DFT results

fluorite calcium fluoride, sodium substituting for calcium complexed with an interstitial hydrogen atom
functional: r2SCAN
charge-state transition level (2-/0) referenced to the VBM: 5.59 eV

Sr2Zn4In3Al [P-4m2]
functional: r2SCAN
E_f: -0.3 eV per atom

V5Ge3 [I4/mcm], neutral vanadium-site vacancy, 16k site at (0.08, 0.23, 0), V-rich conditions
functional: r2SCAN
formation enthalpy: 2.0 eV

baddeleyite-type TiO2 [P21/c], self-trapped hole
functional: r2SCAN
energy gain upon self-trapping: 0.06 eV
level position above the VBM: 0.60 eV
energy cost of the lattice distortion: 0.54 eV